compound  symmetry  method  volume of the unit cell (hexagonal axes) [Å³]  number of atoms in the cell
Mg3 O8 Sn2 Zn1  R-3m  PET-OMat-S (machine-learned potential)  493.0  42